Ba4PdAu in P4/mmm by r²SCAN => Vzz at the Ba nucleus -0.11 ×10²¹ V/m², Vzz at the Pd nucleus -0.86 ×10²¹ V/m², electric field gradient asymmetry η at the palladium nucleus 0.00
chalcopyrite ZnGeP2 by a thermal average over PBEsol's bands (fitted to HSE06's, with spin-orbit coupling) => m*h,cond (HSE06 bands) 0.440 m_e
Sr2U3S8 in C2/m by HSE06 => calculated smallest direct gap 2.08 eV
C12H8Cl2N2O4S in P-1 by r2SCAN+rVV10 => formation energy -0.15 eV atom⁻¹